Q: What does HSE give for Cu2Sb-type manganese aluminum germanide (at 20 gigapascals)?
A: The net moment is 0.8 μB per atom.
As measured, MnAlGe (Cu2Sb type, P4/nmm) at ambient pressure has a saturation moment per atom of 0.567 μB (spontaneous moment).

Q: What does r²SCAN give for CaRu₂ (#194)?
A: The nearest neighbours (Ru–Ru) is 2.56 Å and the nearest neighbours (Ca–Ru) is 3.10 Å.

Q: What does r2SCAN+U give for MgMn₃Cr₈O₁₆ (#115)?
A: The density is 4.78 g/cm³ and the energy above competing phases is 1 meV/atom.

Q: What does r2SCAN+rVV10 shifted to the HSE06 gap give for CsLiPbCl₄ (#11)?
A: The refractive index at 589 nm (along b) is 1.85, the refractive index at 589 nm (nearly perpendicular to the bc plane) is 1.88 and the refractive index at 589 nm (at 8° from c) is 1.93.